Calculated properties

According to GFN1-xTB (tight binding), Ga3P2As [P3m1] has a unit cell volume of 137.8 Å³ and a number of formula units Z of 1.